We ran PBEsol on HfN₆Ti₂Zn₃ in C2/m and found that its volume of the unit cell is 242.8 Å³ and its number of formula units Z is 2.
When CuGa₅Se₈ in C2 is calculated with r2SCAN, the unit cell volume (28 atoms) is 670.9 Å³.
We ran r2SCAN on AlS₄W in Cmmm and found that its conventional cell volume is 228.6 Å³ and its number of formula units Z is 2.
When Cu₂PdZn₄ in I4/mmm is calculated with r2SCAN, the conventional cell volume (14 atoms) is 202.1 Å³ and the volume per atom is 14.43 Å³.
We ran r2SCAN on As₃In₄P in Pmm2 and found that its unit cell volume is 222.3 Å³ and its number of formula units Z is 1.
When ErSc3O6 in Pcca is calculated with PBEsol, the unit-cell volume (Z = 8) is 984.8 Å³ and the volume per atom is 12.31 Å³.
When h-BN in P63/mmc is calculated with LDA, the cell volume (Z = 2) is 34.89 Å³.
We ran PBEsol on HfGe3Zr4N2 in Fmmm and found that its volume of the conventional unit cell (40 atoms) is 683.2 Å³.
When C15 Co₂Ti is calculated with r2SCAN, the unit cell volume is 284.7 Å³, the number of formula units Z is 8 and the volume per atom is 11.86 Å³.
We ran r2SCAN+rVV10 on BrI₃Zr₂ in Cm and found that its unit cell volume (12 atoms) is 368.5 Å³.
We ran r2SCAN on Ba8Ni2Cu in C2/m and found that its unit-cell volume (Z = 2) is 1053 Å³.
We ran PET-OMat-S (machine-learned potential) on Ge₃SSe₂Sn₂Te₂ in Cm and found that its unit cell volume is 544.0 Å³ and its number of formula units Z is 2.
When AgLuSSe in R-3m is calculated with PET-OMAD-S (machine-learned potential), the volume of the conventional unit cell (hexagonal axes, 24 atoms) is 521.7 Å³ and the volume per atom is 21.74 Å³.
We ran r2SCAN on CsRbBr2 in P-3m1 and found that its unit cell volume is 180.1 Å³, its number of atoms in the cell is 4 and its volume per atom is 45.02 Å³.
When La₄Sn₃ in I-43d is calculated with PBEsol, the unit-cell volume is 903.5 Å³ and the number of atoms in the cell is 28.
We ran r2SCAN on Mn₂Nb₂O₉Zn₂ in P-3c1 and found that its unit cell volume (Z = 2) is 338.4 Å³.
We ran PBEsol on Rb3TaNb2O9 in Cm and found that its conventional cell volume is 398.8 Å³, its number of atoms in the cell is 30 and its volume per atom is 13.29 Å³.
We ran PET-OMAD-S (machine-learned potential) on CuIn in C2/m and found that its unit cell volume is 139.2 Å³ and its number of formula units Z is 4.
When S₂SeY₂ in Immm is calculated with r2SCAN+rVV10, the unit cell volume is 272.8 Å³, the number of formula units Z is 2 and the volume per atom is 27.28 Å³.
When Sn3As2S6 in P-3 is calculated with r2SCAN, the unit-cell volume (11 atoms) is 281.3 Å³.
We ran PBE on Si₂Sn in I-4m2 and found that its unit cell volume (Z = 4) is 302.4 Å³.
We ran MS-B86bl on Sr3Ca3As4Sb2 in P-62m and found that its unit-cell volume is 381.9 Å³ and its number of formula units Z is 1.
When ErKO₂ in R-3m is calculated with HSE06, the unit cell volume (hexagonal axes, Z = 3) is 187.6 Å³.
When Al₄C₄Hf in P-3m1 is calculated with r2SCAN, the conventional cell volume is 104.9 Å³ and the number of atoms in the cell is 9.
We ran r2SCAN on AlTcSi23O47 in P1 and found that its cell volume V is 932.4 Å³, its number of atoms in the cell is 72 and its volume per atom is 12.95 Å³.
We ran r2SCAN+U on ZnCo2MnO4 in Pmc21 and found that its volume of the unit cell (Z = 2) is 195.5 Å³.
We ran PBEsol on HfN in P6₃/mmc and found that its conventional cell volume (Z = 2) is 47.58 Å³.
We ran r2SCAN on Ni₂Rh₃Ru in Fddd and found that its conventional cell volume is 612.5 Å³, its number of formula units Z is 8 and its volume per atom is 12.76 Å³.
We ran SevenNet-0 (machine-learned potential) on Al₂O₆SrZr in I-42m and found that its unit cell volume (20 atoms) is 208.4 Å³ and its volume per atom is 10.42 Å³.
When HgMg₂Te₄Zn in R3m is calculated with PBE, the unit cell volume (hexagonal axes) is 810.9 Å³, the number of formula units Z is 3 and the volume per atom is 33.79 Å³.
We ran r2SCAN on BPH in R3m and found that its unit cell volume (hexagonal axes, Z = 6) is 201.4 Å³.
We ran HSE06 on iridarsenite (IrAs2) in P21/c and found that its unit-cell volume is 208.2 Å³ and its number of formula units Z is 4.